Calculated properties

crystal; space group; method; remark; result
CaNiSi2; R-3m, rhombohedral; PBEsol; -; "volume of the unit cell (hexagonal axes) 204.2 Å³; number of formula units Z 3"
TiPt3S6Se2; P3m1, trigonal; GFN1-xTB (tight binding); doubtful: it relaxed to a cell whose proportions differ from the given one's by over 8%; "volume of the unit cell (Z = 1) 205.2 Å³; volume per atom 17.10 Å³"
MgZn2(AsO4)2; P21/c, monoclinic; HSE06; -; "volume of the unit cell 348.1 Å³; number of formula units Z 2"
KPtCoF5; Imma; PBE+U; -; "volume of the unit cell 505.0 Å³; number of formula units Z 4; volume per atom 15.78 Å³"